First-principles data

We ran r²SCAN on EuIr3P (I4/mmm) and found that its maximum local magnetic moment is 6.54 Bohr magnetons, its saturation magnetisation μ_0M_s is 0.88 T, its abs(P(EF)) is 39 % and its energy advantage of parallel spin alignment over the best alternative arrangement is 3 meV per magnetic atom. When CaAuF₅ (P-1, no. 2) is calculated with r²SCAN, the net spin moment is 0.0 μB/atom. We ran PET-OMAD-S (machine-learned potential) on Rh₂AlZn (P4/mmm, no. 123) and found that its bulk modulus is 191 GPa. We ran r²SCAN on RbY₂H₆ (I4/mmm, no. 139) and found that its electrical resistivity of a square nanowire 8 nm wide at 300 K (r2SCAN) is 54.0 μΩ-cm. When Tl₂Sr₂CuO₆ (I4/mmm, no. 139) is calculated with r²SCAN, the crystal density is 7.72 g/cm³, the crystal binding energy relative to isolated atoms is 4.24 eV atom⁻¹ and the Fermi-level density of states is 0.115 per eV per atom. When InTaS₂ (P-6m2, no. 187) is calculated with r²SCAN+rVV10, for the best-conducting or the mean polarisation (remark: above a zero of ε1 at 1.84 eV that is too damped to count), the lowest plasmon energy for the most conductive or the average polarisation is 19.89 eV. We ran PBE on KH2F2(BF4) (C2) and found that its volume per atom is 14 A^3/atom. We ran r²SCAN, from the optical spectrum on Pd₅HgIn₄ (R-3m, no. 166) and found that its plasma frequency of the conduction electrons is 7.47 eV.